Calculated properties

compound; space group; case; functional; remark; result; experiment
Rb2TeO3; No. 150; ε_biax = +0.75% in the (0001) plane; DFT-PBEsol; -; lowest zone-center optical phonon frequency (negative if imaginary) 56.15 cm⁻¹; -
SeS; P1; -1.5% biaxial strain in the (010) plane; HSE06+D3; -; "a-axis lattice constant 4.533 Å; b-axis lattice constant 4.690 Å; c-axis lattice parameter 9.096 Å; density 3.229 g cm⁻³; avg. NN distance rNN 2.141 Å; shortest S–neighbor distance in the first coordination shell 2.029 Å"; unstrained SeS (phase not stated): density = 3.2 g/cm³
alpha-Sm2S3; No. 62; -; DFT-r2SCAN; -; static relative permittivity 18.5; Sm2S3 (phase not stated): static permittivity = 18 (at 1 kHz)
Mo5MgTe8; No. 216; -; r2SCAN+SOC; doubtful: the gap is so narrow that the bands may be inverted; hole effective mass (harmonic mean over directions) 1.427 mₑ; -
FePt3Pd8; P2/m; -; PET-OMat-S (machine-learned potential); -; bulk modulus K 155 GPa; -
Fm-3m Al(110) grown on I-42d CuInS2(110); -; -; r2SCAN+rVV10; this method failed a lab check: work of separation; work per unit area to separate the interface into two free surfaces 1.21 J m-2; -
In2AgLiS4; No. 121; -; DFT-r2SCAN; -; "hole effective mass in the ab plane 0.94 mₑ; hole eff. mass (c direction) 1.6 mₑ"; -
LaUTiO6; P-31c; -; r2SCAN+U; -; E_form -3.55 eV atom⁻¹; -
Ta5Nb2Co6; R-3m; -; DFT-r2SCAN; -; "D(EF) with spin-orbit interaction 0.90 per eV per atom; E_coh with spin-orbit coupling 6.15 eV atom⁻¹"; -
RuCoSr4O8; No. 65; -; r2SCAN+U; -; "magnitude of e²qQ/h at the Ru site 29.7 MHz; maximum ruthenium nuclear quadrupole resonance (NQR) frequency 8.92 MHz"; -
AuBiSrTe3; No. 11; -; r2SCAN+rVV10; -; "bulk-to-shear modulus ratio 2.44; speed of longitudinal sound waves 2.75 km s⁻¹; shear wave velocity 1.42 km s⁻¹; mean sound velocity vm 1.59 km s⁻¹; TD 149 K; minimum lattice thermal conductivity 0.31 W m-1 K-1"; -
VTl3Se4; No. 217; Si substituting for vanadium; r2SCAN+rVV10 with HSE06 band edges; further charges may be stable; "(3+/+) defect level above the top of the valence band 0.33 eV; (3+/+) defect level below the bottom of the conduction band 1.97 eV; (+/-) defect level above the top of the valence band 0.48 eV; (+/-) defect level below the bottom of the conduction band 1.82 eV"; -
Ge3(PO4)F3; P1; -; DFT-r2SCAN; -; "index of refraction (polarization at polar angle 34° from z, azimuth 139° from x) 1.687; index of refraction (polarization at polar angle 84° from z, azimuth 40° from x) 1.706; index of refraction (polarization at polar angle 57° from z, azimuth −54° from x) 1.731"; -
ThSrBr6; No. 148; -; DFT-r2SCAN; without LO-TO splitting; top zone-centre optical mode 187 cm⁻¹; -
K2Cd17; R-3m; wavelength: 633, thickness: 10; DFT-PBEsol; -; "CIE b* 1; chroma C* 1; total solar absorptance of a smooth, flat surface 17 %; daylight transmittance at a film thickness of 10 nm 24 %; width of the photon-energy range with indefinite permittivity 0.00 eV; variation of reflectance R with polarisation at 633 nm 2 points"; -
ZnScY4; No. 123; -; DFT-r2SCAN; -; largest magnetic moment from the spin density integrated over an atomic sphere 0.71 μB; -
MgSr2TeO6; No. 12; Mg-on-Sr antisite; r2SCAN with HSE06 band edges; -; "ZPL (e⁻ capture at q = +1) 3.82 eV; Franck–Condon relaxation energy on electron trapping by the +1 charge state 1.09 eV; average vibrational quantum for electron capture by a centre of charge +1 58 meV; Huang–Rhys factor (lower bound) for electron capture in the +1 charge state 18.7; classical barrier height Eb for radiationless electron capture at defect charge +1 1.73 eV; vertical emission energy for radiative electron capture by the +1 state 2.74 eV"; -
C8H6Cd2I4N4; No. 14; -; DFT-HSE06; -; calculated energy band gap 2.35 eV; -
Au on In2AsP(110); -; -; DFT-r2SCAN; -; interface energy 0.502 J m-2; -
rock-salt NaBr; Fm-3m; -; DFT-HSE06; -; calculated direct band gap 5.50 eV; band gap = 7.5 eV (rock-salt, approximate)
AgKCsSb; No. 11; -; r2SCAN+rVV10; -; "11 component of the elastic stiffness tensor in Voigt notation 33.0 GPa; 12 component of the elastic stiffness tensor in Voigt notation 9.3 GPa; 13 component of the elastic stiffness tensor in Voigt notation 15.9 GPa; 22 component of the elastic stiffness tensor in Voigt notation 30.9 GPa; 23 component of the elastic stiffness tensor in Voigt notation 18.0 GPa; 33 component of the elastic stiffness tensor in Voigt notation 27.4 GPa"; -
Mo5Lu; No. 123; +1% uniaxial deformation along [100]; DFT-HSE06; -; "average DOS within approximately ±0.2 eV of the Fermi level 0.622 states/eV per atom; strain energy Es 1.618 meV atom⁻¹; tension-positive uniaxial stress 3.121 GPa"; -
melt-quenched amorphous Ti33.33O66.67; -; interstitial F, averaged over sites, EF = E_VBM, relative to F2 molecules; DFT-HSE06; "this method failed its lab check; a learned potential made the glass"; formation energy for q = -1 0.39 eV; -
RhRb2Cl4F2; No. 12; -; r2SCAN+rVV10; -; "TC 2.8 K; mean-field estimate of the ordering temperature 4.2 K; Weiss temperature 4.2 K; magnon energy bandwidth 4.9 meV; spin wave stiffness parameter Dsw 6.9 meV Å²; exchange stiffness 0.01 pJ/m"; -
LuCrCoSi2; P4/nmm; (001) surface; DFT-r2SCAN; -; surface formation energy 1.91 J m-2; -
IrNiCe2; No. 11; 193Ir Mössbauer spectrum; DFT-r2SCAN; -; δIS (Ir, rel. to Ir metal) 3.06 mm/s; -
NbInTlKTe4; No. 23; -; DFT-r2SCAN; doubtful; hole effective mass (harmonic mean over directions) 0.486 mₑ; -
CoFe2; No. 164; -; EAM (force field); -; lowest zone-center optical phonon frequency (negative if imaginary) 144.9 cm⁻¹; -
C22H18Cl2N2Pd; No. 2; -; r2SCAN+rVV10; -; E_form -0.05 eV atom⁻¹; -
Sr2NF; No. 166; -; DFT-PBEsol; -; isotropically averaged refractive index n(λ → ∞) 2.183; -
VAgTl2Br6; No. 2; -; r2SCAN+U+rVV10; -; net magnetic moment μ 0.00 Bohr magnetons per atom; -
La2Rh2AlSi; P4mm; -; PET-OMat-S (machine-learned potential); -; lowest zone-center optical phonon frequency (negative if imaginary) 85.40 cm⁻¹; -